Calculated properties

When the As_{Ga} defect in CuAu-I ordered In₀.₅Ga₀.₅As (growth conditions most conducive to defect formation) is calculated with r2SCAN+rVV10 with HSE06 band edges, the energy of formation for net charge +2 with the electron chemical potential at the VBM is 0.71 eV, the energy of formation for net charge +1 with the electron chemical potential at the VBM is 0.81 eV, the energy of formation for net charge 0 with the electron chemical potential at the VBM is 1.27 eV and the energy of formation for net charge -1 with the electron chemical potential at the VBM is 2.65 eV.
We ran r2SCAN meta-GGA on hexagonal Co₄YSi (P6̄m2) and found that its density is 7.09 g/cm3, its cohesive energy of the solid is 4.88 eV atom⁻¹ and its density of states at the Fermi level is 0.577 per eV per atom.
We ran r2SCAN with HSE06 band edges on Cu on As's site in Ag2CuAsO4 (P1) (in the growth that favours it most) (remark: further charges may be stable) and found that its energy of formation for net charge -1 with the electron chemical potential at the VBM is 4.15 eV and its energy of formation for net charge -2 with the electron chemical potential at the VBM is 5.72 eV.
When Ca2PtAu3Ge4 (P-4m2) is calculated with r2SCAN meta-GGA, the ⟨V_Bader⟩(Ca) is 14.4 Å3, the ⟨V_Bader⟩(Pt) is 24.0 Å3, the ⟨V_Bader⟩(Au) is 25.4 Å3 and the ⟨V_Bader⟩(Ge) is 18.2 Å3.
When monoclinic Zr₆N₅ (C2/m) is calculated with anisotropic Eliashberg theory in r2SCAN, the anisotropic Eliashberg T_c (r2SCAN) is 4.6 K.
We ran r2SCAN meta-GGA on orthorhombic In₃Ca₂ (Fdd2) and found that its ρλ figure of merit along the worst transport axis is 33.3 ×10⁻¹⁶ Ω m².
When LiScRhSb (F-43m) is calculated with r2SCAN50, the theoretical minimum direct energy gap is 2.938 eV.
When trigonal Zr₂HfSiC₄ (P3m1) is calculated with PET-OMAD-S (machine-learned potential), the V/N is 14.6 A^3/atom.
When cubic ThFr₂I₆ (Fm3̄m) is calculated with r2SCAN+rVV10, the Fr-site V_zz is 0.00 ×10²¹ V/m², the Th-site V_zz is 0.00 ×10²¹ V/m², the I-site V_zz is 5.49 ×10²¹ V/m², the η_Q(I) is 0.00, the magnitude of C_Q(I) is 91.4 MHz and the frequency of the uppermost I NQR line is 27.4 MHz.
When orthorhombic FeCsO₂ (P2₁2₁2₁) is calculated with HSE06 hybrid DFT, the theoretical electronic band gap is 4.77 eV.
We ran r2SCAN meta-GGA on monoclinic Ga₅Ag₆ (Cm) and found that its enthalpy of formation is 0.05 eV atom⁻¹.
We ran r2SCAN + SOC on conduction electrons in monoclinic Ba₂GeTe₂S₂ (P2₁/m) (remark: The undoped crystal's own electrons and holes change the coefficient by 10 μV/K or more up to 10¹⁸ per cm³ at 900 K, and the second set's often at heavier doping and lower temperature too. Those values hang on the gap, and on giving electrons and holes the same relaxation time. r2SCAN usually makes a gap too narrow. HSE06 gives these bands a gap of 1.49 eV) and found that its Seebeck coefficient at 600 K and a carrier concentration of 1e+18 cm⁻³ is -566 μV K⁻¹, its Seebeck coefficient at 600 K and a carrier concentration of 1e+19 cm⁻³ is -370 μV K⁻¹, its Seebeck coefficient at 600 K and a carrier concentration of 1e+20 cm⁻³ is -188 μV K⁻¹ and its Seebeck coefficient at 600 K and a carrier concentration of 1e+21 cm⁻³ is -57 μV K⁻¹.